{"formula": "tetragonal Ni2Pd2SbAs", "sg": "P4mm, #99", "xc": "SevenNet-l3i5 (machine-learned potential)", "lowest q = 0 optical phonon frequency ν_opt (minus sign if imaginary) [cm⁻¹]": 35.17}
{"formula": "Ni3(AsO4)2", "sg": "Cmce", "xc": "r2SCAN+U shifted to the HSE06 gap", "lowest photon energy with direct absorption coefficient α_dir ≥ 1 μm⁻¹ [eV]": 5.00, "calculated optical absorption onset relative to Eg [eV]": 0.84, "lowest photon energy with direct absorption coefficient α_dir ≥ 10 μm⁻¹ [eV]": 5.34, "optical absorption coefficient for vertical transitions at a wavelength of 589 nm [per μm]": 0.00, "ideal solar cell efficiency η (thickness L = 0.5 μm, direct absorption) [%]": 0.0}
{"formula": "cubic Au2HfAl(100)", "sg": "Fm-3m, #225", "case": "top layer HfAl, then 2 Au", "xc": "DFT-r2SCAN", "work function Φ [eV]": 3.92}
{"formula": "pseudo-hollandite RbCr5Se8", "xc": "DFT-r2SCAN", "energy above hull (E_hull) [meV per atom]": 0.0, "atomisation energy per atom [eV atom⁻¹]": 3.70, "mass density [g/cm3]": 5.25}
{"formula": "monoclinic Zn3TeSe2(010)", "sg": "Cc, #9", "xc": "DFT-r2SCAN", "surface ionisation energy [eV]": 5.74}
{"formula": "monoclinic Zr2InSn3", "sg": "C2, #5", "xc": "DFT-r2SCAN", "mass density [g/cm3]": 7.90, "decomposition energy (negative if stable) [meV per atom]": 41, "atomisation energy per atom [eV atom⁻¹]": 4.32, "Fermi-level density of states [per eV per atom]": 0.50}
{"formula": "Mg4PtAg2", "sg": "R-3m", "xc": "DFT-r2SCAN", "mean atomic volume [Å3/atom]": 19.0}
{"formula": "orthorhombic Y6Ir5Cu", "sg": "Immm, #71", "xc": "DFT-r2SCAN", "stiffness coefficient c44 [GPa]": 52.4, "stiffness coefficient c55 [GPa]": 36.6, "stiffness coefficient c66 [GPa]": 52.6}
{"formula": "orthorhombic WRh3Ir2", "sg": "Pmmn, #59", "xc": "DFT-r2SCAN", "density of states at the Fermi level [per eV per atom]": 0.94}
{"formula": "monoclinic C13H20O4", "sg": "C2, #5", "xc": "r2SCAN+rVV10", "energy above hull (E_hull) [meV per atom]": 120, "atomisation energy per atom [eV atom⁻¹]": 4.61, "mass density [g/cm3]": 1.29}
{"formula": "monoclinic Cs2Cr2USe6", "sg": "C2/m, #12", "case": "T = 600 K", "xc": "r2SCAN+rVV10", "frequency below which phonons contribute 50% of κL [cm⁻¹]": 30, "frequency below which phonons contribute 90% of κL [cm⁻¹]": 103}
{"formula": "monoclinic TlNbO(P2O7)", "sg": "P21/c, #14", "xc": "DFT-r2SCAN", "n-type DOS effective mass [mₑ]": 10, "300 K effective density of conduction-band states NC [per cm³]": 8e+20, "ΔE to next CB [eV]": 0.00, "effective mass (holes) [mₑ]": 5.8, "mdh* [mₑ]": 7.7, "Nv at 300 K [per cm³]": 5.4e+20}